Calculated properties

Formula  Symmetry  Case  expt.  Method  Remark  Result
RbO  Cmce  -  Rb2O2 (Immm): formation enthalpy = -472 kJ/mol (298 K)  r²SCAN  -  formation energy -1.13 eV per atom
TiGeO4  I-4m2  biaxially strained by -3% in the (001) plane, cell otherwise fixed  -  r²SCAN  -  energy relative to the unstrained cell 34.77 meV/atom; mean in-plane stress, positive in tension -17.68 GPa
Th6Mn23-type Zr6Fe23  Fm-3m  -  -  r²SCAN  -  nearest neighbours (Fe–Fe) 2.40 Å; nearest neighbours (Zr–Fe) 2.87 Å
RbKCuF6  P312  -  -  r²SCAN  -  magnetisation 0.068 T
Ca4Ti3O10  Pbca  -  -  r²SCAN  -  mean electron effective mass 0.96 electron masses
V4Mo2Ge3C3  C2/c  -  -  r²SCAN  -  mean Bader basin volume (V) 8.9 Å³; mean Bader basin volume (Mo) 13.1 Å³; mean Bader basin volume (Ge) 17.9 Å³; mean Bader basin volume (C) 10.4 Å³
baddeleyite-type scandium oxide fluoride  -  positive charge carriers (holes)  -  r2SCAN + spin-orbit coupling  -  Seebeck coefficient at 300 K (doping 1e+18 per cm³) 751 μV/K; Seebeck coefficient at 300 K (doping 1e+19 per cm³) 552 μV/K; Seebeck coefficient at 300 K (doping 1e+20 per cm³) 355 μV/K; Seebeck coefficient at 300 K (doping 1e+21 per cm³) 170 μV/K
Fr5AgO2Se  P4/mmm  -  -  r2SCAN+rVV10  -  field gradient Vzz (Se) -0.79 ×10²¹ V/m²; field gradient's asymmetry (Se) 0.00
AgInTeS  Cc  -  -  r2SCAN+rVV10 with HSE06 band edges  -  p type limit above valence band 0.13 eV; n type limit below conduction band 0.07 eV
CdI2-type SiS2  P-3m1  temperature: 300  -  Boltzmann equation in r2SCAN+D4  -  mean lattice thermal conductivity at 300 K by the Boltzmann equation in r2SCAN 25.18 W/(m K); lattice thermal conductivity in r2SCAN with dispersion forces at 300 K in the worst direction 2.86 W/(m K); ratio of the best direction's lattice thermal conductivity to the worst's at 300 K by the Boltzmann equation in r2SCAN 12.69; mean width of the phonons, as a share of their frequency, in r2SCAN with dispersion forces at 300 K 1.0 %; share of the lattice thermal conductivity that is tunnelling between modes at 300 K by the Boltzmann equation in r2SCAN 0.56 %
Fr2LiPuBr6  Fm-3m  -  -  r2SCAN+rVV10  -  mean electron effective mass 11.00 electron masses
cubic barium difluoride  Fm-3m  relaxed from C2/m  refractive index = 1.475 (at 589 nm, 298 K)  HSE06+BSE  -  binding energy of the lowest direct exciton 1.280 eV; energy of the lowest bright exciton 7.581 eV; refractive index at 589 nm with excitons 1.623
Mg3MoO6  R3  (2-1-16) surface, ending in O over MgMoO2 and, on the other side, ending in Mg2O2 over O  -  r²SCAN  -  mean surface energy 1.35 J/m²; mean tensile surface stress averaged over directions 1.0 N/m
Sr3Pd2In9  Immm  -  -  r²SCAN  -  states at the Fermi level 0.35 per eV per atom
BaSnV2O8  C2/m  positive charge carriers (holes)  -  HSE06 + spin-orbit coupling  -  Seebeck coefficient at 300 K (doping 1e+18 per cm³) 655 μV/K; Seebeck coefficient at 300 K (doping 1e+19 per cm³) 457 μV/K; Seebeck coefficient at 300 K (doping 1e+20 per cm³) 263 μV/K; Seebeck coefficient at 300 K (doping 1e+21 per cm³) 97 μV/K
Mg3Ni20P6  Fm-3m  -  -  r²SCAN  -  zero point swelling 0.62 % of volume; volume at 300 K 11.61 Å³/atom; density at 300 K 7.06 g/cm³; static bulk modulus 187 GPa; bulk modulus at 0 K 183 GPa; bulk modulus at 300 K 178 GPa
SrYAgTe3  Cmcm  on the lattice of BaYAgTe3  -  GGA-PBEsol  -  lowest optical phonon at the zone centre (negative if imaginary) 31.70 cm⁻¹
wurtzite MgSe  P63mc  -0.75% uniaxial strain along [11-20]  unstrained MgSe (zincblende, F-43m): band gap = 4.0 eV  GLLB-SC  -  computed band gap 5.05 eV
KFe(HPO3)2  P63mc  -  -  r2SCAN+U  -  rms displacement along one axis at 0 K (K) 0.065 Å; rms displacement along one axis at 0 K (Fe) 0.042 Å; rms displacement along one axis at 0 K (H) 0.128 Å; rms displacement along one axis at 0 K (P) 0.044 Å; rms displacement along one axis at 0 K (O) 0.067 Å
AlWO4  Immm  -  -  HSE  -  computed least direct gap 2.40 eV; computed band gap with spin-orbit coupling 2.26 eV
La2ZnO4  I4/mmm  -  -  r2SCAN+rVV10  -  volume 14.5 Å³ per atom
Rb3Cu2Cl7  Ccce  (010) surface, ending in Cl over Rb  -  r2SCAN+rVV10  -  surface energy 0.16 J/m²
SrRhGe3  I4mm  -  -  r²SCAN  -  colour CIELAB (L*) 75; colour CIELAB (a*) 12; colour CIELAB (b*) 4; colour CIELAB (C*) 13
Ra2PrBiO6  R-3  -  -  HSE  4f levels left out  computed band gap 3.61 eV